First-principles data

When CsC2N5 [C2/c] is calculated with DFT (r2SCAN), the volume is 17.3 Å³/atom.

We ran DFT (r2SCAN) on Hf3Ru2Ag [P4/mmm] and found that its states at the Fermi level is 0.43 per eV per atom.

We ran DFT (r2SCAN) on LiMg2AlS4 [Pmn21] and found that its energy above hull is 11 meV/atom, its cohesive energy is 4.12 eV/atom and its density is 2.05 g/cm³.

When a vacant O site (Va_{O}) in SrAl2Sb2O7 [R32] (site 18f at -0.0 0.61 0.07) is calculated with hybrid DFT (HSE06) (remark: further charges may be stable), the transition level above valence band (+2/+1) is 1.75 eV, the transition level below conduction band (+2/+1) is 2.63 eV, the transition level above valence band (+1/0) is 1.79 eV and the transition level below conduction band (+1/0) is 2.58 eV.